2H-PbI2, two-dimensional structure, 1 layer
functional: PBE+D3(BJ)
energy of cleavage: 0.20 J m-2